Simulation summary

Formula, Symmetry, Method, Result
C24H26CuO4, "P-1, triclinic", r2SCAN+rVV10, energy above the ground-state hull 160 meV per atom; cohesive energy 4.93 eV/atom; ρ 1.52 g/cm3
LiSr2Co2N3, C2/c, r²SCAN, energy above the ground-state hull 0.0 meV per atom; cohesive energy 4.20 eV/atom; ρ 4.81 g/cm3
Ag2Mg3(AsO4)3, "C2/c, monoclinic", r²SCAN, energy above the ground-state hull 0.0 meV per atom; cohesive energy 4.43 eV/atom; ρ 4.72 g/cm3
YAgF4, "P4/mmm, tetragonal", r²SCAN, energy above the ground-state hull 43 meV per atom; cohesive energy 5.09 eV/atom; ρ 5.31 g/cm3
EuReN3, "C2/c, monoclinic", r²SCAN, energy above the ground-state hull 0.0 meV per atom; cohesive energy 5.56 eV/atom; ρ 7.97 g/cm3; formation enthalpy with spin-orbit coupling -0.735 eV/atom
KAg2BiCl6, "R3, rhombohedral", r2SCAN+rVV10, energy above the ground-state hull 34 meV per atom; cohesive energy 2.98 eV/atom; ρ 4.12 g/cm3; formation enthalpy with spin-orbit coupling -1.170 eV/atom
Bi2RuO6, "C2/m, monoclinic", r²SCAN, energy above the ground-state hull 0.0 meV per atom; cohesive energy 4.27 eV/atom; ρ 8.58 g/cm3; formation enthalpy with spin-orbit coupling -1.058 eV/atom
CoPO3F·3H2O, "P-1, triclinic", r2SCAN+U+rVV10, energy above the ground-state hull 3 meV per atom; ρ 2.67 g/cm3
RbPuCl6, "P-31c, trigonal", r2SCAN+U, energy above the ground-state hull 60 meV per atom; ρ 3.31 g/cm3
Li2USnSe4, "P2/m, monoclinic", r²SCAN, energy above the ground-state hull 37 meV per atom; cohesive energy 3.97 eV/atom; ρ 5.85 g/cm3; formation enthalpy with spin-orbit coupling -1.221 eV/atom
LiCd2GaSe4, I-4, r2SCAN+rVV10, energy above the ground-state hull 2 meV per atom; cohesive energy 3.15 eV/atom; ρ 5.05 g/cm3
Hg3OCl4, "P2_13, cubic", r²SCAN, energy above the ground-state hull 0.0 meV per atom; cohesive energy 1.89 eV/atom; ρ 6.24 g/cm3; formation enthalpy with spin-orbit coupling -0.712 eV/atom